Formula  Symmetry  Theory  Remark  Magnetic moment [μB per formula unit]
trigonal Ag4Co3Cu5  P3m1  HSE06  another spin order may be lower  6.35
hexagonal As2CaMgPt2  P6_3/mmc  PBE  -  0.00
orthorhombic BeOsSi  Fdd2  r2SCAN  -  0.00
trigonal Co2Pb3  P-3m1  PBEsol  -  0.31
tetragonal Bi5O5Sc9  P4/n  r2SCAN+rVV10  -  0.00
rhombohedral Bi2LiTe3Th4  R-3m  r2SCAN+rVV10  -  0.00
tetragonal Mn3Ta2Ti  P4/mmm  PBEsol  -  0.32
monoclinic AgCr2S4  C2/m  LDA  -  5.03
monoclinic AlNaSb2Se2Sr3  P2/m  r2SCAN  -  0.00
tetragonal LiOsP  P4/nmm  r2SCAN  -  0.00
MgRh2P  Pnma  r2SCAN  -  0.00
BiCu3O2(SeO3)2Cl  Pmmn  PBE0  -  3.0
triclinic Np3O12Tl2Zn  P-1  r2SCAN+U  -  1.00
tetragonal CoNi4Zn5  P4/mmm  r2SCAN  -  1.44
tetragonal Cd15Ge8P32PbSi8  P-4  HSE06  -  0.00
triclinic FeGeH6O6  P1  r2SCAN+U  -  0.00
orthorhombic MnO6Ta2  Pbcn  r2SCAN+U  -  0.00
trigonal FeMgSe  P-3m1  HSE06+D3(BJ)  another spin order may be lower  3.00
triclinic Cu3FeMn3O8  P-1  PBE+U  -  0.07
HfV2O7  Pa-3  r2SCAN  -  0.00
Ba13O12  Immm  optB86b-vdW  -  0.00
Sc2NiRh  Fm-3m  r2SCAN  -  0.00
Fe2VSi  Fm-3m  r2SCAN  -  0.00
β-Li2O3Sn  -  HSE06  -  0.00